tetragonal Ag$_{2}$GaGeS$_{4}$ (I-4, no. 82) by DFT-r2SCAN -> density of states at the Fermi level 0.26 per eV per atom
cubic Ta$_{3}$W (Pm-3n, no. 223) by DFT-r2SCAN -> reflectivity at 450 nm 57 %, reflectivity at 550 nm 59 %, reflectivity at 633 nm 57 %, reflectivity at 650 nm 58 %
In2SbTe (P4/mmm) by HISS -> minimum optical phonon frequency ω$_{min}$ at the Γ point (imaginary modes negative) 30.99 cm^-1
Cu2HgSiTe2Se2 (C2) by r2SCAN+rVV10 -> DOS-weighted average of E − E$_{VBM}$ over occupied Te 5s states -11.89 eV, 5p-projected electron count per Te site in the occupied bands 4.5, DOS-weighted average of E − E$_{VBM}$ over occupied Te 5p states -3.37 eV, 4p-projected electron count per Se site in the occupied bands 4.7, DOS-weighted average of E − E$_{VBM}$ over occupied Se 4p states -3.96 eV
Y3SnCN (P-3m1) by DFT-r2SCAN -> N(E$_{F}$) with SOC 0.33 per eV per atom
BaMg3Ge2 (C2/m) by DFT-r2SCAN -> theoretical energy band gap 0.0 eV
Ba2YHO3 (P4/nmm), O vacancy, site 2c at 0.25 0.25 0.92, in the growth that favours it most by r2SCAN with HSE06 band edges (remark: further charges may be stable) -> formation energy at the VBM for charge state +2 -5.95 eV, formation energy at the VBM for charge state +1 -3.05 eV, formation energy at the VBM for charge state 0 0.52 eV, formation energy at the VBM for charge state -1 4.91 eV, formation energy at the VBM for charge state -2 9.41 eV
orthorhombic Cs$_{2}$CuPdO$_{4}$ (Amm2, no. 38) by r2SCAN+U -> zz component of the Cu electric-field-gradient tensor in its principal axis system -8.54 ×10²¹ V/m², η of the EFG at Cu 0.18, Cu quadrupolar coupling magnitude 45.4 MHz, highest pure quadrupole resonance frequency of copper 22.8 MHz
tetragonal YPtCuGa$_{2}$ (P4/nmm, no. 129), substitutional Au impurity at the Pt site (AuPt), 1/6 substitution by vdW-DF2 -> density of electronic states g(E) within roughly 0.4 eV on either side of the Fermi level 0.500 states/eV per atom
LiAgPdF5 (C2/c) by DFT-HSE06 -> largest magnitude of the magnetisation integrated over one Pd-centred atomic sphere 0.59 Bohr magnetons
hexagonal TaB$_{2}$(10-11)/monoclinic ZrSe$_{3}$(001) stack by r2SCAN+rVV10 -> minimum distance across the interface d$_{min}$ 2.08 Å, interfacial dipole -0.44 eV
orthorhombic Mg$_{4}$Se$_{3}$S (Pmn2$_{1}$, no. 31), substitutional F impurity at the S site (FS) by r2SCAN+rVV10 with HSE06 band edges -> E$_{ZPL}$ (hole capture, initial charge 0) 2.93 eV, relaxation energy E$_{rel}$ (hole capture, initial charge 0) 0.92 eV, mean energy of the phonons coupled to hole capture by a centre of charge 0 30 meV, HR factor S, lower limit (h⁺ capture, charge state 0) 30.6, classical barrier height E$_{b}$ for nonradiative h⁺ capture at q = 0 1.09 eV, E$_{em}$ (radiative h⁺ capture, initial charge 0) 2.01 eV
triclinic RbCuUS$_{4}$ (P-1, no. 2) by DFT-r2SCAN -> electron band mass 7.80 m0
tetragonal CdZnSe$_{2}$ (P-4m2, no. 115), Se self-interstitial (Se$_{i}$), at the allowed chemical potentials that minimize its formation energy by r2SCAN+rVV10 with HSE06 band edges -> midgap formation energy 1.46 eV
monoclinic K$_{2}$CaCd$_{2}$Te$_{4}$ (C2/m, no. 12) by DFT-r2SCAN -> electron band mass 0.26 m0
trigonal Na$_{3}$CaSi$_{8}$ (P-3m1, no. 164) by DFT-r2SCAN -> minimum plasma energy over polarizations 3.29 eV, middle principal plasma frequency normalised by the highest 1, solar absorptance α$_{s}$ (flat surface) 63 %, T$_{vis}$ (daylight, 10 nm thick film) 60 %, negative of the ratio of the real to the imaginary part of the permittivity at 633 nm 0.00, R at 633 nm 24 %
tetragonal CaO$_{2}$(001)/cubic Cu$_{3}$VS$_{4}$(100) stack by r2SCAN+rVV10 -> minimum distance across the interface d$_{min}$ 1.85 Å
trigonal Ga$_{2}$Cr$_{4}$O$_{9}$ (P-3c1, no. 165) by r2SCAN+U -> heat of formation -2.3 eV per atom
Nb2Mn3Si (P63/mmc) by DFT-r2SCAN -> width of the photon-energy range with hyperbolic dispersion 0.00 eV, ⟨ε$_{2}$^inter⟩ (800–2500 nm) 58
tetragonal LaAuIn$_{3}$ (I4mm, no. 107) by DFT-r2SCAN -> zz component of the La electric-field-gradient tensor in its principal axis system 7.38 ×10²¹ V/m², η of the EFG at La 0.00, La quadrupolar coupling magnitude 36.8 MHz, highest pure quadrupole resonance frequency of lanthanum 7.88 MHz
cubic LaYPdCu (F-43m, no. 216) by DFT-r2SCAN -> 5d-projected electron count per La site in the occupied bands 2.5, normalized first moment of the occupied La 5d projected density of states about E$_{F}$ -2.13 eV, 4f-projected electron count per La site in the occupied bands 0.2, normalized first moment of the occupied La 4f projected density of states about E$_{F}$ -2.02 eV, 4d-projected electron count per Y site in the occupied bands 1.9, normalized first moment of the occupied Y 4d projected density of states about E$_{F}$ -2.14 eV
trigonal Ti$_{2}$Au$_{4}$Cd$_{3}$ (P-3m1, no. 164) by DFT-r2SCAN -> volume per atom 18 A^3/atom
orthorhombic PtPTe (Pbcn, no. 60) by r2SCAN+rVV10 -> 5d-projected electron count per Pt site in the occupied bands 8.9, DOS-weighted average of E − E$_{VBM}$ over occupied Pt 5d states -2.97 eV, 3p-projected electron count per P site in the occupied bands 3.4, DOS-weighted average of E − E$_{VBM}$ over occupied P 3p states -4.41 eV, 5s-projected electron count per Te site in the occupied bands 1.8, DOS-weighted average of E − E$_{VBM}$ over occupied Te 5s states -11.27 eV
2H-YCuO$_{2}$ (P6$_{3}$/mmc, no. 194), biaxially strained by +0.5% in the (0001) plane by DFT-r2SCAN -> total energy per atom referenced to zero strain 0.474 meV per atom, mean biaxial stress (tension positive) 0.984 GPa